crystal & symmetry & theory & electric field gradient V$_{zz}$ at Sn [×10²¹ V/m²] \\
\hline
Ni$_{5}$PtSn$_{2}$ & I4/mmm, no. 139 & r²SCAN & 0.60 \\